Calculated properties

Within vdW-DF-cx, Sr4PBiS in I4mm is found to have a cell volume (14 atoms) of 483.0 Å³.
Within PBEsol, Ca3AuIn3SiGe in #174 is found to have a cell volume of 204.2 Å³ and a number of atoms in the cell of 9.